DFT results

BBaBiO4 (Pnma), evaluated at temperature T = 300 K
functional: r2SCAN
median group velocity of heat-carrying phonons along the direction of lowest thermal conductivity: 1.4 km/s
median relaxation time τ of the heat carriers in the most thermally resistive direction: 18 ps

CuTaO3F (P-1), at 300 K
functional: r2SCAN
median group velocity of heat-carrying phonons along the direction of highest thermal conductivity: 2.4 km/s
median phonon scattering time for heat-carrying modes in the direction of best heat conduction: 15 ps

ZrCl4 (P2/c), at 300 K
functional: r2SCAN+rVV10
median group velocity of heat-carrying phonons along the direction of highest thermal conductivity: 1.3 km/s
median phonon scattering time for heat-carrying modes in the direction of best heat conduction: 4.0 ps

CrNaSe2 (R-3m), evaluated at temperature T = 600 K
functional: r2SCAN
median group velocity of heat-carrying phonons along the direction of highest thermal conductivity: 1.9 km/s
median phonon scattering time for heat-carrying modes in the direction of best heat conduction: 4.1 ps

B19 VPt (Pmma), at 600 K
functional: r2SCAN
median group velocity of heat-carrying phonons along the direction of lowest thermal conductivity: 1.9 km/s
median relaxation time τ of the heat carriers in the most thermally resistive direction: 13 ps

CaI2 (P-3m1), evaluated at temperature T = 300 K
functional: r2SCAN+rVV10
median group velocity of heat-carrying phonons along the direction of lowest thermal conductivity: 0.82 km/s
median relaxation time τ of the heat carriers in the most thermally resistive direction: 19 ps

Zr(C2O4)(OH)2 (C2/c), evaluated at temperature T = 300 K
functional: r2SCAN
median group velocity of heat-carrying phonons along the direction of lowest thermal conductivity: 1.8 km/s

LiBeN (P21/c), at 300 K
functional: r2SCAN
median group velocity of heat-carrying phonons along the direction of highest thermal conductivity: 5.0 km/s
median phonon scattering time for heat-carrying modes in the direction of best heat conduction: 3.9 ps